[r²SCAN] W76Zn24 metallic glass (remark: a learned potential made the glass; some cells are partly ordered; this method failed its lab check): total thermal conductivity κ_tot at 600 K = 9.38 W/m·K
[r²SCAN] amorphous W51Y20Pd17Al12 (remark: a learned potential made the glass; the alloy has partly unmixed; this method failed its lab check): total thermal conductivity κ_tot at 100 K = 1.62 W/m·K, total thermal conductivity κ_tot at 150 K = 2.28 W/m·K, total thermal conductivity κ_tot at 200 K = 2.90 W/m·K, total thermal conductivity κ_tot at 250 K = 3.52 W/m·K, total thermal conductivity κ_tot at 400 K = 5.40 W/m·K, total thermal conductivity κ_tot at 500 K = 6.70 W/m·K
[r²SCAN] amorphous Mo44B40Ti10W6 (remark: a learned potential made the glass; this method failed its lab check): total thermal conductivity κ_tot at 600 K = 9.67 W/m·K